Computed values

tantalum tin platinum telluride (TaSnPt2Te8) (P2/m) by r2SCAN+D3(BJ) → cell volume 334.5 Å³, number of atoms in the cell 12